Computed values

When n-type conduction in CaAlO(BO3) (Ccc2, #37) is calculated with HSE06 + SOC, the 900 K Seebeck coefficient when doped to 1e+18 carriers per cubic centimeter is -554 uV/K, the 900 K Seebeck coefficient when doped to 1e+19 carriers per cubic centimeter is -357 uV/K and the 900 K Seebeck coefficient when doped to 1e+20 carriers per cubic centimeter is -172 uV/K.

When mobile holes (h⁺) in strontium aluminum oxide Sr2Al2O5 (Ima2, #46) is calculated with HSE06 + SOC, the maximum PF/τ at 300 K is 7.9 ×10¹⁰ W/(m K² s), the maximum PF/τ at 600 K is 15 ×10¹⁰ W/(m K² s) and the maximum PF/τ at 900 K is 24 ×10¹⁰ W/(m K² s).